Simulation summary

When Sn2AuPd [P-3m1] is calculated with PET-MAD-S 1.6 (machine-learned potential), the cell volume is 85.58 Å³ and the number of formula units Z is 1.

We ran SG4 on VCoSr2O6 [Fm-3m] and found that its cell volume (Z = 4) is 428.6 Å³.

When Be2ZnS3 [Fdd2] is calculated with r2SCAN, the cell volume (Z = 16) is 1536 Å³.

We ran r2SCAN on Fe2SiGe [P21] and found that its cell volume is 93.60 Å³ and its number of formula units Z is 2.

We ran PET-MAD-S 1.6 (machine-learned potential) on ReW4 [C2/m] and found that its cell volume (Z = 2) is 156.8 Å³.

When cubic VN is calculated with PBE, the cell volume (8 atoms) is 69.76 Å³.

We ran PBEsol on InNi6Ta [P4/mmm] and found that its cell volume is 97.18 Å³ and its number of atoms in the cell is 8.

We ran r2SCAN on HgMg2BiNa7TeO12 [P2] and found that its cell volume (Z = 1) is 289.0 Å³.

When InNi2Zr2 [P4/mbm] is calculated with r2SCAN, the cell volume (Z = 2) is 171.3 Å³.

We ran r2SCAN on In2AgMg6 [C2/m] and found that its cell volume (18 atoms) is 385.9 Å³ and its volume per atom is 21.44 Å³.

We ran PBEsol on clinoenstatite-type MgGeO3 and found that its cell volume is 437.6 Å³ and its number of formula units Z is 8.

We ran PET-OMAD-S (machine-learned potential) on SnAg5 [C2] and found that its cell volume is 210.1 Å³ and its number of formula units Z is 2.

We ran LDA on ordered Ti0.75Zr0.25Ru [Pmmm] and found that its cell volume is 116.3 Å³ and its number of atoms in the cell is 8.

When Er2HoTl3Te6 [C2/m] is calculated with r2SCAN+rVV10, the cell volume is 804.5 Å³ and the number of formula units Z is 2.

When ordered Sn0.5Ge0.5Te [Cm] is calculated with PBEsol, the cell volume is 227.3 Å³ and the number of atoms in the cell is 8.

We ran r2SCAN on HfMoNbC [P-6m2] and found that its cell volume is 124.0 Å³ and its number of formula units Z is 2.

When KCuSe4 [P212121] is calculated with r2SCAN, the cell volume (24 atoms) is 631.4 Å³.

We ran LDA on CoPdO2 delafossite and found that its cell volume (hexagonal axes, Z = 3) is 117.9 Å³.

We ran HSE12s on IrTiTa2 [Fm-3m] and found that its cell volume is 256.6 Å³, its number of atoms in the cell is 16 and its volume per atom is 16.04 Å³.

We ran PW91 on SnSi2 [I4/mmm] and found that its cell volume is 119.5 Å³ and its number of atoms in the cell is 6.

We ran MACE-MPA-0+D3(BJ) (machine-learned potential) on HgAu2GeS4 [Pmn21] and found that its cell volume is 357.7 Å³, its number of formula units Z is 2 and its volume per atom is 22.36 Å³.

When PtZn3Al [P213] is calculated with r2SCAN+rVV10, the cell volume (Z = 4) is 288.6 Å³.

When SbCl3 [P63/mmc] is calculated with HSE06+D3, the cell volume (8 atoms) is 247.1 Å³.

When Ru4Fe3Ge [Im-3m] is calculated with PBE, the cell volume (Z = 2) is 210.7 Å³ and the volume per atom is 13.17 Å³.

We ran r2SCAN on CoSi [Immm] and found that its cell volume is 91.85 Å³, its number of atoms in the cell is 8 and its volume per atom is 11.48 Å³.

When SnMgPbTe3 [Imm2] is calculated with PBEsol, the cell volume is 363.7 Å³ and the number of formula units Z is 2.

We ran PBEsol on BiRuCa2O6 [Fm-3m] and found that its cell volume is 567.8 Å³ and its number of atoms in the cell is 40.

When Zn2PtAg [Pmmm] is calculated with PBEsol, the cell volume (Z = 1) is 58.35 Å³.

We ran r2SCAN+rVV10 on Ag2LiAsBr6 [R3] and found that its cell volume (hexagonal axes, Z = 3) is 791.1 Å³.

We ran r2SCAN+SOC on NbTi3C2N2 [Cmmm] and found that its cell volume is 161.7 Å³ and its number of atoms in the cell is 16.

When Ni2PtCo3Fe2 [Pmmm] is calculated with EAM (force field), the cell volume is 91.51 Å³ and the number of atoms in the cell is 8.

When IrThSb [F-43m] is calculated with r2SCAN, the cell volume (12 atoms) is 305.8 Å³.